Simulation summary

r²SCAN gives Sc5CoNi4 (space group P4/mmm) a bulk modulus of 112 GPa. PET-MAD-S 1.6 (machine-learned potential) predicts that Ti2MgB6 (space group P6/mmm) has a lowest optical phonon at the zone centre (negative if imaginary) of 310.8 cm⁻¹.